DFT results

When Ca2N2S in C2/c, No. 15 (+0.8% [010] uniaxial strain) is calculated with r²SCAN, the lowest q = 0 optical phonon frequency ν_opt (minus sign if imaginary) is 92.78 cm^-1. When AlInAs2(100) [zincblende (110)] on SrSe(100) is calculated with r2SCAN+rVV10 with HSE06 band edges, the valence-band edge of the film above that of the substrate is 0.78 eV and the conduction-band edge of the film above that of the substrate is -0.76 eV. When Ce(IO3)2F2 in Pna21, No. 33 is calculated with r²SCAN, the K_0 is 47 GPa. We ran r2SCAN+rVV10 on a (041) slab of SrMg2Pd in Cmcm, No. 63 and found that its E_surf is 0.8 J/m^2. When the YGe(010)/Ca3BiN(110) interface is calculated with r2SCAN+rVV10, the minimum distance across the interface d_min is 2.28 Å and the dipole potential step across the interface is 1.34 eV. When Sr3LaPt2 in C2/m, No. 12 is calculated with r²SCAN, the average Sr Bader charge is 1.11 e, the average La Bader charge is 1.30 e and the average Pt Bader charge is -2.32 e. We ran Stillinger-Weber (force field) on ordered CdS0.5Te0.5 in Pmn21, No. 31 (under 2 GPa pressure) and found that its lowest q = 0 optical phonon frequency ν_opt (minus sign if imaginary) is 58.89 cm^-1. When Ruddlesden–Popper Sr3Ti2O7 in I4/mmm, No. 139 (sheared by +0.75% between the [100] and [001] axes) is calculated with PET-OMat-S (machine-learned potential), the total energy per atom referenced to zero strain is 0.181 meV/atom and the shear stress σ_s is 0.584 GPa. We ran r²SCAN on LaCu4P3 in P4/nmm, No. 129 and found that its K_0 is 115 GPa. When MoP3O9 in Cc, No. 9 is calculated with r2SCAN+U, the bulk-to-shear modulus ratio is 1.39, the longitudinal sound velocity is 5.51 km s⁻¹, the v_t is 3.34 km s⁻¹, the average speed of sound is 3.69 km s⁻¹, the Debye temperature T_D is 466 K and the minimum lattice thermal conductivity is 1.2 W/mK. When Pb3Hg2Sn3S8 in Cm, No. 8 is calculated with HSE, the calculated min. direct gap is 0.640 eV. We ran r²SCAN on the (010) surface of Ba2Pd5As3 in Ibam and found that its O adsorption energy (r2SCAN) is 0.64 eV, its ΔE_CO* (r2SCAN) is -1.50 eV and its r²SCAN adsorption energy difference ΔE_O − ΔE_CO is 2.141 eV. We ran r2SCAN+rVV10 on the BaB2Se6(001)/cubic GaN(110) interface and found that its ideal work of separation is 0.56 J/m^2, its minimum distance across the interface d_min is 2.52 Å and its dipole potential step across the interface is -0.45 eV. We ran r²SCAN on bct Fe3B (remark: metallic, and in good metals electrons carry most of the heat) and found that its bulk-to-shear modulus ratio is 2.00, its longitudinal sound velocity is 6.51 km s⁻¹, its v_t is 3.56 km s⁻¹, its average speed of sound is 3.97 km s⁻¹, its Debye temperature T_D is 551 K and its minimum lattice thermal conductivity is 1.6 W/mK. When C9H9Cl2NO in P-1, No. 2 is calculated with r2SCAN+SOC, the spin splitting of the valence band is 0.00 meV, the spin-splitting coefficient α_VB is 0.00 eV Å, the SOC-induced conduction-band spin splitting is 0.00 meV and the linear spin-splitting coefficient of the conduction band is 0.00 eV Å. We ran r2SCAN+U on CoCO3 in Cmcm, No. 63 and found that its energy above the convex hull is 41 meV/atom and its ρ is 4.04 g/cm³. Experiment gives CoCO3 (sphaerocobaltite, R-3c) a density of 4.13 g/cm³.